DFT results

Pb2VTcO6 (C2/m) | r2SCAN+U | volume of the conventional unit cell 244.4 Å³ | number of formula units Z 2
BeMg4S4Te (R3m) | PET-OMAD-S (machine-learned potential) | unit cell volume (hexagonal axes) 678.9 Å³ | number of formula units Z 3
Bi2O7Ta8 (I4/mmm) | r2SCAN meta-GGA | volume of the conventional unit cell 550.5 Å³ | number of atoms in the cell 34 | volume per atom 16.19 Å³
AuBaGa3 (I4mm) | PET-MAD-S 1.6 (machine-learned potential) | cell volume 226.5 Å³ | number of formula units Z 2 | volume per atom 22.65 Å³
SSb2Se2 (C2/m) | r2SCAN+rVV10 | unit cell volume 261.8 Å³ | number of formula units Z 2
LaGa2Ge2 (P-3m1) | r2SCAN meta-GGA | volume of the conventional unit cell (Z = 1) 114.1 Å³ | volume per atom 22.82 Å³
zinc-blende HfN | PET-OMAD-S (machine-learned potential) | conventional cell volume (Z = 4) 115.0 Å³
AlRe6Si5Zr6 (P-62m) | DFT (PBEsol) | volume of the conventional unit cell 572.4 Å³ | number of atoms in the cell 36 | volume per atom 15.90 Å³
L11 CuPt (R-3m) | DFT (PBEsol) | unit cell volume (hexagonal axes) 80.44 Å³ | number of formula units Z 3
As2Nb3Te2 (R3m) | optB86b-vdW | unit cell volume (hexagonal axes, 21 atoms) 446.7 Å³
Rb2NaIn3Te6 (Fmmm) | r2SCAN+rVV10 | unit cell volume 3288 Å³ | number of atoms in the cell 96
AlI3 (P2_1/c) | vdW-DF3-opt2 | unit-cell volume (Z = 4) 637.0 Å³
HfPtSe6Zr (P3m1) | DFT-LDA | unit cell volume (Z = 1) 200.1 Å³
ordered Al2Se0.5S2.5 (Cm) | r2SCAN+D3(BJ) | unit cell volume 400.5 Å³ | number of atoms in the cell 20 | volume per atom 20.02 Å³
CMgPbSe (R3m) | DFT (PBEsol) | cell volume (hexagonal axes, Z = 3) 271.7 Å³
CoCu2Sn4 (C2/m) | r2SCAN meta-GGA | volume of the unit cell (14 atoms) 261.3 Å³ | volume per atom 18.67 Å³
ordered Mo3Sn0.5Si0.5 (P4/mmm) | DFT (PBEsol) | cell volume (8 atoms) 123.3 Å³ | volume per atom 15.41 Å³
Se4W3 (P6_3/m) | PET-OMat-S (machine-learned potential) | unit cell volume (Z = 2) 294.6 Å³
BrCu2GdI4 (I4/m) | r2SCAN meta-GGA | unit cell volume 537.9 Å³ | number of atoms in the cell 16
PtS8Zr3 (P-3m1) | rev-vdW-DF2 | volume of the unit cell (Z = 1) 256.3 Å³ | volume per atom 21.36 Å³
CuSi (Immm) | r2SCAN meta-GGA | unit-cell volume (8 atoms) 110.3 Å³ | volume per atom 13.79 Å³
pyrite-type PdS2 (Pa-3) | PET-OMAD-S (machine-learned potential) | unit-cell volume (Z = 4) 201.2 Å³ | volume per atom 16.77 Å³
O4TaTi (P-4m2) | CHGNet 0.3.0 (machine-learned potential) | unit-cell volume 64.43 Å³ | number of atoms in the cell 6
ordered Ge0.125Si0.875 (Pmm2) | GFN1-xTB (tight binding) | unit cell volume (8 atoms) 178.2 Å³ | volume per atom 22.28 Å³